Simulation summary

compound; symmetry; method; result
Sr3Sc4Zn10; P-6m2, no. 187; r2SCAN+rVV10; "unit cell volume 389.5 Å³; number of formula units Z 1"
Ag3GeS4; I-42m, no. 121; rev-vdW-DF2; "unit cell volume (16 atoms) 365.0 Å³; volume per atom 22.81 Å³"
SnVBr4; P2/m, no. 10; r2SCAN+U+rVV10; unit cell volume (6 atoms) 178.1 Å³
CuAu3In8; P422, no. 89; HSE06; unit cell volume (Z = 1) 260.4 Å³
HgInSbS; Cm; PET-OMAD-S+D3(BJ) (machine-learned potential); unit cell volume (Z = 2) 232.8 Å³
ZrSnO4; I-4m2, no. 119; LDA; "unit cell volume 165.1 Å³; number of formula units Z 2; volume per atom 13.76 Å³"
K4CdP2; R-3m; r²SCAN; "unit cell volume (hexagonal axes) 757.9 Å³; number of formula units Z 3"
C15 CaIr2; -; r²SCAN; unit cell volume (Z = 8) 426.5 Å³